HSE06 gives a neutral Mg interstitial in Mg7Ga4 (space group P-6m2) (33-atom cell, Mg-rich) (remark: doubtful: it includes the strain energy of another functional's geometry) an E_f of 0.80 eV.

PET-OMat-S (machine-learned potential) predicts that a neutral C-on-N antisite defect (site 2 of 3) in Zr8C3N4 (space group C2/m, #12) (30-atom cell, μ_i = μ_i(pure element)) has an E_f of 1.61 eV.

AM05 gives a neutral Ga vacancy (site 6 of 6) in Ga6PSb5 (space group P3m1, #156) (36-atom cell, μ_i = μ_i(pure element)) (remark: doubtful: it includes the strain energy of another functional's geometry) an E_f of 1.66 eV.

MACE-MPA-0 (machine-learned potential) gives a neutral Mn-on-Ru antisite defect in GaRuMnTa (space group F-43m, #216) (32-atom cell, μ_i = μ_i(pure element)) an E_f of 0.85 eV.

rMS-RPBEl predicts that a neutral Cu vacancy in ZnCu2Zr (space group Fm-3m, #225) (32-atom cell, μ_i = μ_i(pure element)) (remark: doubtful: it includes the strain energy of another functional's geometry) has an E_f of 0.86 eV.

r2SCAN predicts that a neutral O vacancy in In2Cs8O7 (space group P2_1/c, #14) (at the O-rich extreme) has an E_f of 3.57 eV.

MACE-MPA-0 (machine-learned potential) predicts that a neutral Cs vacancy in CdSrCs2Cl6 (space group Fm-3m, #225) (30-atom cell, μ_i = μ_i(pure element)) has an E_f of 4.45 eV.

PET-MAD-S 1.6 (machine-learned potential) gives a neutral Sb-on-Te antisite defect (site 8 of 9) in a sheet of Bi2Sc2Sb2Te9 (30-atom cell, μ_i = μ_i(pure element)) an E_f of 0.70 eV.